Calculated properties

monoclinic RbGa$_2$P$_5$O$_{16}$ in Pc by HSE06 → theoretical minimum direct energy gap 6.70 eV, theoretical SOC-corrected band gap 6.70 eV